K4CdAs2 [No. 166] | DFT-r2SCAN | shear modulus: 8 GPa | Young's modulus E: 20 GPa
AgZn2InO4 [I-42m] | DFT-r2SCAN | shear modulus: 19 GPa | Young's modulus E: 53 GPa